DFT results

DFT (r2SCAN) predicts that YNiGaGe2 (#65) has a 4d orbital population per Y atom (occupied states) of 2.1, a normalized first moment of the occupied Y 4d projected density of states about E_F of -2.66 eV, a 3d orbital population per Ni atom (occupied states) of 8.9, a normalized first moment of the occupied Ni 3d projected density of states about E_F of -2.17 eV, a 4s orbital population per Ga atom (occupied states) of 1.1 and a normalized first moment of the occupied Ga 4s projected density of states about E_F of -6.29 eV.

r2SCAN+rVV10 gives C6H12CaO12Zn (#15) a 2p orbital population per O atom (occupied states) of 4.9 and a normalized first moment of the occupied O 2p projected density of states about the VBM of -3.22 eV.

DFT (r2SCAN) predicts that La3Ta2N6 (I4/mmm) has a 5d orbital population per La atom (occupied states) of 1.4, a normalized first moment of the occupied La 5d projected density of states about E_F of -4.12 eV, a 4f orbital population per La atom (occupied states) of 0.2, a normalized first moment of the occupied La 4f projected density of states about E_F of -3.19 eV, a 5d orbital population per Ta atom (occupied states) of 2.7 and a normalized first moment of the occupied Ta 5d projected density of states about E_F of -4.91 eV.

DFT (r2SCAN) predicts that LuAgSn (#189) has a 5d orbital population per Lu atom (occupied states) of 2.2, a normalized first moment of the occupied Lu 5d projected density of states about E_F of -2.68 eV, a 4f orbital population per Lu atom (occupied states) of 14, a normalized first moment of the occupied Lu 4f projected density of states about E_F of -5.73 eV, a 4d orbital population per Ag atom (occupied states) of 9.8 and a normalized first moment of the occupied Ag 4d projected density of states about E_F of -5.42 eV.

DFT (r2SCAN) predicts that LaPd6Sb3 (P1) has a 5s orbital population per Sb atom (occupied states) of 1.6, a normalized first moment of the occupied Sb 5s projected density of states about E_F of -9.84 eV, a 5p orbital population per Sb atom (occupied states) of 3.3 and a normalized first moment of the occupied Sb 5p projected density of states about E_F of -3.92 eV.

r2SCAN+rVV10 gives CH10AlFN2O6P2 (#63) a 2p orbital population per F atom (occupied states) of 5.7 and a normalized first moment of the occupied F 2p projected density of states about the VBM of -3.49 eV.

DFT (r2SCAN) gives Hf4AuC2As (P-6m2) a 5d orbital population per Hf atom (occupied states) of 2.9, a 5d orbital population per Au atom (occupied states) of 9.5, a normalized first moment of the occupied Au 5d projected density of states about E_F of -5.01 eV, a 2p orbital population per C atom (occupied states) of 3.4, a normalized first moment of the occupied C 2p projected density of states about E_F of -3.52 eV and a 4s orbital population per As atom (occupied states) of 1.5.

r2SCAN+U predicts that UNb3O10 (Fddd) has a 2p orbital population per O atom (occupied states) of 4.7 and a normalized first moment of the occupied O 2p projected density of states about the VBM of -3.70 eV.

r2SCAN+rVV10 gives GdFe(CN)6·4H2O (Cmcm) a 2p orbital population per C atom (occupied states) of 2.5, a normalized first moment of the occupied C 2p projected density of states about the VBM of -3.47 eV, a 2p orbital population per O atom (occupied states) of 5.0, a normalized first moment of the occupied O 2p projected density of states about the VBM of -4.36 eV, a 2p orbital population per N atom (occupied states) of 3.6 and a normalized first moment of the occupied N 2p projected density of states about the VBM of -3.06 eV.

DFT (r2SCAN) predicts that Ru2MnAl (#123) has a 4d orbital population per Ru atom (occupied states) of 7.5, a normalized first moment of the occupied Ru 4d projected density of states about E_F of -2.38 eV, a 3d orbital population per Mn atom (occupied states) of 5.5, a normalized first moment of the occupied Mn 3d projected density of states about E_F of -2.80 eV, a 3p orbital population per Al atom (occupied states) of 2.2 and a normalized first moment of the occupied Al 3p projected density of states about E_F of -3.49 eV.

DFT (r2SCAN) gives FrCu3O2 (#164) a 3d orbital population per Cu atom (occupied states) of 9.6, a normalized first moment of the occupied Cu 3d projected density of states about the VBM of -2.29 eV, a 2p orbital population per O atom (occupied states) of 5.1 and a normalized first moment of the occupied O 2p projected density of states about the VBM of -4.76 eV.

DFT (r2SCAN) predicts that Hf4C2AsTe (P-6m2) has a 5d orbital population per Hf atom (occupied states) of 3.0, a 2p orbital population per C atom (occupied states) of 3.4, a normalized first moment of the occupied C 2p projected density of states about E_F of -3.49 eV, a 4s orbital population per As atom (occupied states) of 1.5, a normalized first moment of the occupied As 4s projected density of states about E_F of -11.08 eV and a 4p orbital population per As atom (occupied states) of 3.8.

DFT (r2SCAN) gives La4RuIn12 (#229) a 5d orbital population per La atom (occupied states) of 2.4, a normalized first moment of the occupied La 5d projected density of states about E_F of -2.05 eV, a 4f orbital population per La atom (occupied states) of 0.1, a normalized first moment of the occupied La 4f projected density of states about E_F of -1.14 eV, a 4d orbital population per Ru atom (occupied states) of 7.6 and a normalized first moment of the occupied Ru 4d projected density of states about E_F of -1.69 eV.

DFT (r2SCAN) gives GdLu3S6 (#11) a 5d orbital population per Gd atom (occupied states) of 1.8, a 4f orbital population per Gd atom (occupied states) of 7.1, a normalized first moment of the occupied Gd 4f projected density of states about the VBM of -4.83 eV, a 5d orbital population per Lu atom (occupied states) of 1.8, a 4f orbital population per Lu atom (occupied states) of 14 and a normalized first moment of the occupied Lu 4f projected density of states about the VBM of -4.15 eV.

DFT (r2SCAN) predicts that TmZn2 (Imma) has a 5d orbital population per Tm atom (occupied states) of 2.7, a normalized first moment of the occupied Tm 5d projected density of states about E_F of -2.06 eV, a 3d orbital population per Zn atom (occupied states) of 9.9 and a normalized first moment of the occupied Zn 3d projected density of states about E_F of -7.31 eV.

DFT (r2SCAN) gives AuGeSiP3 (#8) a 3p orbital population per P atom (occupied states) of 3.7 and a normalized first moment of the occupied P 3p projected density of states about E_F of -4.93 eV.

DFT (r2SCAN) gives Ti5Nb5As6 (Amm2) a 3d orbital population per Ti atom (occupied states) of 3.1, a normalized first moment of the occupied Ti 3d projected density of states about E_F of -2.06 eV, a 4d orbital population per Nb atom (occupied states) of 4.4, a normalized first moment of the occupied Nb 4d projected density of states about E_F of -2.40 eV, a 4s orbital population per As atom (occupied states) of 1.5 and a normalized first moment of the occupied As 4s projected density of states about E_F of -12.43 eV.

r2SCAN+rVV10 predicts that Ba2InAlSe5 (#36) has a 4p orbital population per Se atom (occupied states) of 4.9 and a normalized first moment of the occupied Se 4p projected density of states about the VBM of -1.60 eV.

DFT (r2SCAN) gives La3FeAg (#12) a 5d orbital population per La atom (occupied states) of 2.3, a normalized first moment of the occupied La 5d projected density of states about E_F of -1.30 eV, a 4f orbital population per La atom (occupied states) of 0.1, a normalized first moment of the occupied La 4f projected density of states about E_F of -1.11 eV, a 3d orbital population per Fe atom (occupied states) of 6.7 and a normalized first moment of the occupied Fe 3d projected density of states about E_F of -2.32 eV.

DFT (r2SCAN) predicts that YMg2Rh2 (#127) has a 4d orbital population per Y atom (occupied states) of 2.3, a normalized first moment of the occupied Y 4d projected density of states about E_F of -2.28 eV, a 4d orbital population per Rh atom (occupied states) of 8.8 and a normalized first moment of the occupied Rh 4d projected density of states about E_F of -2.11 eV.

DFT (r2SCAN) gives Ti6CrIr5 (#65) a 3d orbital population per Ti atom (occupied states) of 2.8, a normalized first moment of the occupied Ti 3d projected density of states about E_F of -3.06 eV, a 3d orbital population per Cr atom (occupied states) of 5.4, a normalized first moment of the occupied Cr 3d projected density of states about E_F of -1.65 eV, a 5d orbital population per Ir atom (occupied states) of 7.9 and a normalized first moment of the occupied Ir 5d projected density of states about E_F of -4.06 eV.

DFT (r2SCAN) predicts that La3Cu2Au4 (#12) has a 5d orbital population per La atom (occupied states) of 2.2, a normalized first moment of the occupied La 5d projected density of states about E_F of -2.62 eV, a 4f orbital population per La atom (occupied states) of 0.2, a normalized first moment of the occupied La 4f projected density of states about E_F of -2.26 eV, a 3d orbital population per Cu atom (occupied states) of 9.7 and a normalized first moment of the occupied Cu 3d projected density of states about E_F of -2.74 eV.

DFT (r2SCAN) gives BaCa2Al (#99) a 5p orbital population per Ba atom (occupied states) of 6.0, a normalized first moment of the occupied Ba 5p projected density of states about E_F of -14.25 eV, a 3p orbital population per Al atom (occupied states) of 3.0 and a normalized first moment of the occupied Al 3p projected density of states about E_F of -1.15 eV.

DFT (r2SCAN) predicts that Ni6Ge2P (#189) has a 3d orbital population per Ni atom (occupied states) of 8.9, a normalized first moment of the occupied Ni 3d projected density of states about E_F of -2.57 eV, a 4s orbital population per Ge atom (occupied states) of 1.5, a normalized first moment of the occupied Ge 4s projected density of states about E_F of -10.23 eV, a 4p orbital population per Ge atom (occupied states) of 3.2 and a normalized first moment of the occupied Ge 4p projected density of states about E_F of -4.80 eV.